DFT results

crystal & symmetry & theory & remark & result \\
\hline
HfAlC$_{2}$ & P4/mmm, #123 & PBEsol & - & cell volume 45.03 Å³; number of formula units Z 1; volume per atom 11.26 Å³ \\
Ba$_{3}$Co$_{4}$Ga$_{4}$ & I$\bar{4}$2m, #121 & r2SCAN & - & cell volume (22 atoms) 477.8 Å³; volume per atom 21.72 Å³ \\
Cd$_{4}$SSe$_{2}$Te & C2/m, #12 & HSE06 & - & cell volume (16 atoms) 378.9 Å³ \\
KSrNb$_{2}$O$_{6}$ & P4/mmm, #123 & MACE-MPA-0 (machine-learned potential) & - & cell volume 134.8 Å³; number of formula units Z 1 \\
Sc$_{2}$TiNbGe$_{2}$ & P$\bar{4}$m2, #115 & PBEsol & - & cell volume 109.1 Å³; number of formula units Z 1 \\
K$_{3}$SiF$_{7}$ & P4/mbm, #127 & r2SCAN & - & cell volume (22 atoms) 321.0 Å³; volume per atom 14.59 Å³ \\
AgInSn & R3m, #160 & PET-OMAD-S (machine-learned potential) & doubtful: it relaxed to a cell whose proportions differ from the given one's by over 8% & cell volume (hexagonal axes) 202.5 Å³; number of atoms in the cell 9 \\
SrNi$_{2}$O$_{6}$ & P$\bar{3}$1m, #162 & PBEsol & - & cell volume (9 atoms) 108.8 Å³ \\
Hf$_{2}$GeN$_{4}$ & I$\bar{4}$2d, #122 & r2SCAN & - & cell volume 356.7 Å³; number of formula units Z 4; volume per atom 12.74 Å³ \\
AgAl & I4$_{1}$/amd, #141 & MACE-MPA-0 (machine-learned potential) & - & cell volume 133.6 Å³; number of atoms in the cell 8 \\
FeAl$_{3}$C$_{3}$ & R3m, #160 & r2SCAN & - & cell volume (hexagonal axes) 238.6 Å³; number of atoms in the cell 21 \\
Mo6GaBi & Pm-3 & PET-OMAD-S (machine-learned potential) & - & cell volume (Z = 1) 127.2 Å³; volume per atom 15.90 Å³ \\
EuCdGeSe$_{4}$ & Ama2, #40 & HSEsol & - & cell volume (Z = 4) 750.4 Å³ \\
Ti$_{2}$MnIr$_{2}$PdAl$_{2}$ & P$\bar{4}$m2, #115 & r2SCAN & - & cell volume 111.0 Å³; number of atoms in the cell 8 \\
wurtzite indium nitride & - & PET-OMat-S+D3(BJ) (machine-learned potential) & - & cell volume 63.00 Å³; number of formula units Z 2 \\
LiIr$_{2}$O$_{6}$ & P4$_{2}$/mnm, #136 & r2SCAN & - & cell volume 185.4 Å³; number of atoms in the cell 18 \\
3R-molybdenum ditelluride & R3m, #160 & vdW-DF3-opt2 & - & cell volume (hexagonal axes) 227.9 Å³; number of atoms in the cell 9 \\
cubic Ba2BiTaO6 & Fm-3m & MACE-MPA-0+D3(BJ) (machine-learned potential) & - & cell volume 648.7 Å³; number of atoms in the cell 40 \\
CuAlC$_{2}$O$_{6}$ & R$\bar{3}$, #148 & r2SCAN & - & cell volume (hexagonal axes) 272.7 Å³; number of formula units Z 3 \\
Rh$_{2}$CoAl$_{3}$ & P4/mmm, #123 & HISS & - & cell volume 75.80 Å³; number of formula units Z 1 \\
BaTiO$_{3}$ (barium titanate) & P6$_{3}$/mmc, #194 & SevenNet-l3i5 (machine-learned potential) & - & cell volume (Z = 2) 152.6 Å³ \\
Rb$_{3}$OCl & Pnma, #62 & PBE & - & cell volume (20 atoms) 655.2 Å³ \\
SnSiO$_{4}$ & C2, #5 & PBEsol & - & cell volume (24 atoms) 435.5 Å³ \\
ScO2 & C2/m & MACE-MPA-0 (machine-learned potential) & - & cell volume (12 atoms) 131.4 Å³ \\
MgVBr$_{4}$ & P2/m, #10 & HSE06+D3(BJ) & - & cell volume 149.5 Å³; number of atoms in the cell 6 \\
KCuZnTe2 & I-4m2 & r2SCAN+rVV10 & - & cell volume (10 atoms) 265.3 Å³ \\
KIn$_{3}$I$_{8}$ & C2/m, #12 & r2SCAN+rVV10 & - & cell volume (Z = 2) 1112 Å³ \\
BeGa$_{2}$SiN$_{4}$ & I$\bar{4}$2m, #121 & r2SCAN & - & cell volume (Z = 2) 157.6 Å³; volume per atom 9.848 Å³ \\
Mg$_{2}$Si$_{2}$PSb$_{3}$ & C2, #5 & HSE06 & - & cell volume 437.7 Å³; number of atoms in the cell 16 \\
Ca2FeAlPO3 & P4/nmm & r2SCAN & - & cell volume (16 atoms) 204.8 Å³ \\
Au$_{5}$Si & P$\bar{6}$2m, #189 & WC & - & cell volume (Z = 1) 102.0 Å³ \\
Co (cobalt) & Fm$\bar{3}$m, #225 & MACE-MPA-0 (machine-learned potential) & - & cell volume 43.60 Å³; number of atoms in the cell 4; volume per atom 10.90 Å³ \\